Simulation summary

According to r2SCAN meta-GGA, Ca3NiIn3Si2 [P-62m] has a bulk modulus of 64 GPa. At the DFT (PBEsol) level, Nb6CuAg3 [Amm2, No. 38] (remark: doubtful: it relaxed to a cell whose proportions differ from the given one's by over 8%) shows a bulk modulus of 167 GPa. According to MACE-MPA-0 (machine-learned potential), Sr2Cu3Ge [R-3m, No. 166] has a bulk modulus of 44 GPa. According to r2SCAN meta-GGA, Nb2RhPt [I4/mmm, No. 139] has a bulk modulus of 244 GPa.